Computed values

LaRh4In (space group F-43m) | r²SCAN | energy above the convex hull 95 meV/atom | cohesive energy 5.13 eV per atom | density of states at the Fermi energy 1.13 per eV per atom | bare linear specific-heat coefficient γb 16.02 mJ/(mol K²) | D_calc 10.33 g cm⁻³
Ni14PtSn (space group Amm2) | r²SCAN | energy above the convex hull 94 meV/atom | cohesive energy 4.61 eV per atom | density of states at the Fermi energy 0.97 per eV per atom | bare linear specific-heat coefficient γb 36.8 mJ/(mol K²) | D_calc 10.21 g cm⁻³ | E_form (SOC) 0.019 eV per atom